DFT results

We ran DFT (r2SCAN) on pyrochlore Ca2Ta2O7 and found that its cell volume V is 1135 Å³ and its number of formula units Z is 8. When TbMgNi4H4 (Pmn21) is calculated with DFT (r2SCAN), the volume of the conventional unit cell (Z = 2) is 192.4 Å³. We ran DFT (r2SCAN) on Fe3Al2Si (P-3m1) and found that its unit cell volume is 66.10 Å³ and its number of atoms in the cell is 6. We ran PET-MAD-S 1.6 (machine-learned potential) on Ga2B2P3Sb (R3m) and found that its unit cell volume (hexagonal axes) is 418.7 Å³ and its number of atoms in the cell is 24. We ran r2SCAN+SOC on C1 Hf3 N3 Zr1 (Pm-3m, #221) and found that its cell volume (Z = 1) is 95.28 Å³ and its volume per atom is 11.91 Å³. When tetragonal LaC2 is calculated with rev-vdW-DF2, the cell volume V (6 atoms) is 100.8 Å³. We ran DFT-PBE on cubic HfO2 (Fm-3m) and found that its volume of the conventional unit cell is 131.4 Å³ and its number of formula units Z is 4. We ran DFT-PBE on α-NaSbS2 and found that its volume of the unit cell (16 atoms) is 397.0 Å³. We ran PET-MAD-S 1.6 (machine-learned potential) on As2 Ba3 (P-3m1, #164) and found that its unit cell volume is 191.6 Å³, its number of formula units Z is 1 and its volume per atom is 38.32 Å³. When Cl1 Cs1 I4 Rb4 (Immm, #71) is calculated with hybrid DFT (HSE06), the conventional cell volume is 999.3 Å³ and the number of formula units Z is 2. When Al3 Mg1 P1 Te4 (P1, #1) is calculated with DFT (r2SCAN), the cell volume is 265.9 Å³ and the number of formula units Z is 1. When Cd4 Sr1 Y1 (I-4m2, #119) is calculated with hybrid DFT (HSE06), the unit cell volume (Z = 2) is 347.4 Å³. We ran DFT (r2SCAN) on Sn1 Ti1 Zn1 (Amm2, #38) and found that its unit cell volume (Z = 4) is 212.2 Å³. When O1 S1 Ti2 (Imm2, #44) is calculated with SevenNet-0 (machine-learned potential), the cell volume is 102.6 Å³ and the number of formula units Z is 2. When K2Li4Mn2O5 (P21/c) is calculated with PBE+U, the cell volume is 380.1 Å³ and the number of formula units Z is 2. We ran DFT (r2SCAN) on C1 V2 (Pnma, #62) and found that its cell volume V (12 atoms) is 129.2 Å³. We ran DFT (r2SCAN) on Al1 Cu1 Ti1 Zn1 (F-43m, #216) and found that its volume of the conventional unit cell (16 atoms) is 224.6 Å³. When As3 In4 N1 (Amm2, #38) is calculated with PET-MAD-S 1.6 (machine-learned potential), the unit cell volume is 395.4 Å³, the number of formula units Z is 2 and the volume per atom is 24.71 Å³. When Li2TiO3 (Imm2) is calculated with DFT-PBEsol, the unit-cell volume (Z = 2) is 102.7 Å³. When Mn1 Ti2 (I4/mmm, #139) is calculated with DFT (r2SCAN), the volume of the unit cell (Z = 2) is 87.17 Å³. We ran DFT-PBEsol on Ca5 Cd2 (C2/c, #15) and found that its unit cell volume (28 atoms) is 936.5 Å³ and its volume per atom is 33.45 Å³. We ran DFT-PBEsol on Ge1 O3 Zn2 (P3m1, #156) and found that its unit cell volume is 157.0 Å³ and its number of formula units Z is 2. When Cl4 Cu1 Ga1 (P-42c, #112) is calculated with HSE06+D3, the conventional cell volume is 286.3 Å³, the number of formula units Z is 2 and the volume per atom is 23.86 Å³. When AgCu2In (Pm) is calculated with SevenNet-l3i5 (machine-learned potential), the unit cell volume (8 atoms) is 127.6 Å³.